Simulation summary

Calculations on the SrSnO₃(010)/BaMg₂Bi₂(0001) interface with r2SCAN+rVV10 yield a work of separation of 2.16 J/m^2 and a shortest film–substrate distance of 1.98 Å.
Calculations on R-3 MgPSe3(0001) on F-43m GaN(111)A with r2SCAN+rVV10 yield a work of separation of 1.18 J/m^2, a shortest film–substrate distance of 1.67 Å and an interface dipole potential of 0.47 eV.
With r2SCAN+rVV10, we obtain for Fm-3m Co(100) on Cmcm Pd3Te2(010) a work of separation of 2.45 J/m^2, a shortest film–substrate distance of 2.49 Å and a work function of Co minus that of Pd₃Te₂ of -0.26 eV.
Calculations on the BeO(112̄0)/KO(111) interface with r2SCAN+rVV10 yield a work of separation of 0.216 J/m^2, a shortest film–substrate distance of 2.96 Å and an interface dipole potential of 0.524 eV.
Calculations on the SrMoO₄(112)/La₂SiO₅(100) interface with r2SCAN+rVV10 yield a work of separation of 1.26 J/m^2, a shortest film–substrate distance of 2.48 Å and an interface dipole potential of 1.77 eV.
With r2SCAN+rVV10, we obtain for the Nb(111)/MnTe(0001) interface (remark: this method failed a lab check: work of separation) a work of separation of 2.44 J/m^2.
With r2SCAN+rVV10, we obtain for P6/mmm LaGa2(0001) on P63/mmc V2AlC(0001) a work of separation of 3.90 J/m^2, a shortest film–substrate distance of 2.47 Å and a work function of LaGa₂ minus that of V₂AlC of -0.61 eV.
Calculations on the ZrOS(110)/GaAs(110) interface with r2SCAN+rVV10 yield a work of separation of 1.22 J/m^2, a shortest film–substrate distance of 2.42 Å and an interface dipole potential of -0.16 eV.